Simulation summary

According to LDA, the neutral barium vacancy (V_{Ba}) in KBaSb in #157 (27-atom simulation cell) (remark: doubtful: the moment doesn't fit the electron count, so bands are partly filled on this k-mesh) has a net spin magnetic moment per cell of 0.997 Bohr magnetons and a largest single-site spin moment (m_max) of 0.128 Bohr magnetons.
According to LDA, a neutral bismuth-on-cadmium antisite defect (Bi_{Cd}) (next to 6 S) in CdBiS2Cl in #12 (30-atom simulation cell) (remark: doubtful) has a net spin magnetic moment per cell of 0.499 Bohr magnetons and a largest single-site spin moment (m_max) of 0.256 Bohr magnetons.